Simulation summary

tetragonal Ca2C [P4/mmm, #123] was studied in hybrid DFT (HSE06), where its calculated band gap equals 0.00 eV.
La8Ir4In [C2/m] was studied in DFT (r2SCAN) (remark: metallic, and in good metals electrons carry most of the heat), where its bulk over shear modulus equals 3.16, its longitudinal sound speed equals 2.86 km/s, its transverse sound speed equals 1.35 km/s, its mean sound speed equals 1.52 km/s, its Debye temperature equals 144 K and its minimum lattice thermal conductivity equals 0.31 W/(m K).
Within vdW-DF3-opt1, tetragonal Sr2Au3AlPb4 [P-4m2, #115] is found to have a density of states within about 0.2 eV of the Fermi level of 0.384 states/eV per atom.
orthorhombic CaMg2Ir [Pnma, #62] was studied in DFT (r2SCAN), where its resistivity times mean free path along worst axis equals 25.4 ×10⁻¹⁶ Ω m².
ZrTi2C [Cmmm] was studied in OFR2, where its volume equals 15.7 Å³ per atom.
K2ZrF6 [C2/c] was studied in hybrid DFT (HSE06), where its calculated band gap equals 8.00 eV.
tetragonal SrPdAgGa2 [P4/nmm, #129] was studied in DFT (r2SCAN), where its field gradient Vzz (Sr) equals -0.57 ×10²¹ V/m², its field gradient's asymmetry (Sr) equals 0.00, its quadrupole coupling size (Sr) equals 4.23 MHz, its highest NQR line (Sr) equals 0.705 MHz, its field gradient Vzz (Pd) equals 6.17 ×10²¹ V/m² and its field gradient's asymmetry (Pd) equals 0.00.
Within HISS+SOC, trigonal Cd3HgZn2Te6 [P3m1, #156] (at 1.5 GPa) is found to have a volume of 31.6 Å³ per atom.
Within HSE06+D3(BJ), monoclinic MgZn2Cl6 [C2/m, #12] (on the lattice of MgCd2Cl6) is found to have a lowest optical phonon at the zone centre (negative if imaginary) of 56.74 cm⁻¹.
Within rVV10, tetragonal ScZrBi [P4/nmm, #129] is found to have a volume of 25.0 Å³ per atom.
Within r2SCAN+rVV10, tetragonal germanium(II) sulfide (GeS) [P4/m, #83] is found to have a bulk over shear modulus of 1.96, a longitudinal sound speed of 2.90 km/s, a transverse sound speed of 1.60 km/s, a mean sound speed of 1.78 km/s, a Debye temperature of 181 K and a minimum lattice thermal conductivity of 0.40 W/(m K).
Within DFT (r2SCAN), tetragonal KSbBr2F4 [P4_2/m, #84] is found to have a nearest neighbours (Sb–F) of 1.92 Å, a nearest neighbours (Sb–Br) of 2.50 Å and a nearest neighbours (K–F) of 2.65 Å.